DFT results

Compound & Symmetry & System & Theory & Result \\
\hline
BaLiGe₂ & Pnma & - & r2SCAN & interband ε2 (0.5 eV) 7.6; interband ε2 (0.75 eV) 4.9; interband ε2 (1 eV) 4.2; interband ε2 (1.25 eV) 6.7; interband ε2 (1.5 eV) 10; interband ε2 (2 eV) 8.4 \\
GaCoLa₃ & C2/m & - & r2SCAN & interband ε2 (0.5 eV) 77; interband ε2 (0.75 eV) 53; interband ε2 (1 eV) 36; interband ε2 (1.25 eV) 32; interband ε2 (1.5 eV) 29; interband ε2 (2 eV) 23 \\
BiB2O4F & P32 & Sn on Bi's site, in the growth that favours it most & r2SCAN with HSE06 band edges & formation energy with Fermi level at valence band top (charge +1) -1.66 eV; formation energy with Fermi level at valence band top (charge 0) 1.32 eV; formation energy with Fermi level at valence band top (charge -1) 3.96 eV \\
cobalt monogermanide & Pnma & -2% biaxial strain in the (010) plane & HSE06 & volume 12.5 Å³/atom \\